DFT results

[r2SCAN shifted to the HSE06 gap] rhombohedral Li4CeY3S8 (R-3m): RI (long-wavelength limit) = 2.15, ε_∞ = 4.62, real refractive index (589 nm) = 2.21, Δn (long-wavelength limit) = 0.080, birefringence value (Δn) at λ = 589 nm = 0.094, direct absorption onset at α = 1 μm⁻¹ = 2.97 eV